Simulation summary

compound  space group  functional  unit cell volume [Å³]  number of formula units Z
Au₂Al intermetallic  P6₃/mmc, no. 194  PET-OMat-S (machine-learned potential)  101.7  2
Be3InPAs2  P-6m2  r²SCAN  119.6  1